{"formula": "stannite Cu2CdSiTe4", "case": "(001) biaxial strain, ε = +0.5%", "xc": "HSE06", "theoretical energy band gap [eV]": 1.3}
{"formula": "rhombohedral BaNiF6(11-20) slab", "sg": "R-3m", "case": "11.0 Å thick layer", "xc": "HSE06", "theoretical energy band gap [eV]": 3.9}
{"formula": "rhombohedral Na2Sr(SO4)2", "sg": "R-3m", "xc": "r²SCAN", "theoretical energy band gap [eV]": 6.3}
{"formula": "Tl3ZrSb3S8", "sg": "R-3m", "xc": "HSE06", "theoretical energy band gap [eV]": 0.9}
{"formula": "monoclinic MnTeO4", "sg": "P2/c", "xc": "r²SCAN+U", "theoretical energy band gap [eV]": 0.5}
{"formula": "hexagonal Ce3Ga3Ge2O10S3", "sg": "P-62c", "xc": "r²SCANh", "theoretical energy band gap [eV]": 2.4}
{"formula": "trigonal ZrWS2Te2", "sg": "P3m1", "case": "at 4 gigapascals", "xc": "r²SCAN+rVV10", "theoretical energy band gap [eV]": 0.0}
{"formula": "hexagonal Co3Ni", "sg": "P6_3/mmc", "xc": "PBEsol", "theoretical energy band gap [eV]": 0.0}